Crystal  Space group  Theory  Result
La4Y4SnGe3S2  Amm2  r2SCAN meta-GGA  N(E) within ~0.4 eV of E$_{F}$ 0.640 states/eV per atom
Zr$_{3}$Au$_{5}$  P4/mmm  r2SCAN meta-GGA  unscreened Drude plasma energy 2.53 eV; smallest principal Drude plasma energy ħω_p 2.05 eV; lowest plasmon energy 12.01 eV; percentage of solar radiation absorbed by an opaque slab 48 %; T$_{lum}$ (film thickness 10 nm) 24 %; spectral extent of optical hyperbolicity 0.00 eV